DFT results

Compound, Symmetry, Functional, Result
Ni20Si3B6, Fm-3m, r2SCAN, conventional cell volume 1101 Å³; number of formula units Z 4
AlRu, "P6_3/mmc, No. 194", LDA, cell volume V (Z = 2) 53.87 Å³
NiMn2(BO3)2, P21212, r2SCAN, volume of the unit cell 216.7 Å³; number of atoms in the cell 22
Ni(NO3)2·2H2O, "P2_1/c, No. 14", r²SCAN+U+rVV10, unit cell volume (Z = 2) 271.5 Å³; volume per atom 9.050 Å³